Calculated properties

formula; symmetry; case; theory; result
Y2SiO4Te; Pbcm; -; r2SCAN, harmonic; "r2SCAN first phonon gap ω_top/ω_bottom (no gap = 1) 1.08; E_ZPE (r2SCAN) 66.9 meV/atom; lattice vibrational entropy (r2SCAN, T = 298 K) 176.0 J/(mol K)"
Sc₄MgPd₃; P4/mmm; -; r²SCAN; "E_hull 45 meV/atom; cohesive energy 4.43 eV per atom; DOS at E_F 0.65 per eV per atom; γ_band 12.32 mJ/(mol K²); volumetric mass density 5.79 g cm⁻³"
FeCo2InC; P4/mmm; -; r²SCAN; "E_hull 222 meV/atom; cohesive energy 4.70 eV per atom; DOS at E_F 0.58 per eV per atom; γ_band 6.90 mJ/(mol K²); volumetric mass density 8.71 g cm⁻³"
La₆AgGa₅; Immm; -; r²SCAN; "E_hull 63 meV/atom; cohesive energy 3.94 eV per atom; DOS at E_F 0.86 per eV per atom; γ_band 24.5 mJ/(mol K²); volumetric mass density 6.58 g cm⁻³"
TaRu2; Pnma; -; r²SCAN; "E_hull 41 meV/atom; cohesive energy 7.17 eV per atom; DOS at E_F 0.62 per eV per atom; γ_band 4.35 mJ/(mol K²); volumetric mass density 14.11 g cm⁻³; formation energy per atom including spin-orbit coupling -0.322 eV per atom"
HfTi2O; Cmmm; (100) surface, 6.9 Å film; PBEsol+DMFT; γ 16.216 mJ/(mol K²)
In₂GaAl₂As₅; I4̄m2; -; GGA-PBEsol; "frequency of the lowest Γ-point optical mode (negative values denote imaginary frequencies) 43.39 cm⁻¹; average linear CTE at 300 K 4.026 ppm/K; thermodynamic Grüneisen parameter γ_th at 300 K 0.506; heat capacity at 300 K under constant pressure 230.8 J/(mol K); standard entropy at 298.15 K 341.5 J/(mol K)"
Ca₃CrN₃; Cmcm; -; r²SCAN; "isochoric heat capacity C_V at T = 50 K 16.1 J/(mol K); isochoric heat capacity C_V at T = 100 K 60.9 J/(mol K); isochoric heat capacity C_V at T = 200 K 116.9 J/(mol K); isochoric heat capacity C_V at T = 298 K 140.7 J/(mol K); isochoric heat capacity C_V at T = 600 K 164.5 J/(mol K); isochoric heat capacity C_V at T = 1000 K 170.8 J/(mol K)"